[G0W0@r2SCAN] GaCl2 in Pnna: fast impact-ionisation onset E_onset (electrons, G0W0) = 8.65 eV, calculated G₀W₀ QP energy gap taken as input to the ionization rates = 7.00 eV, onset energy of fast impact ionization for holes (G0W0) = 13.2 eV, hot-electron lifetime 15 eV above the conduction band edge (G0W0) = 1.04 fs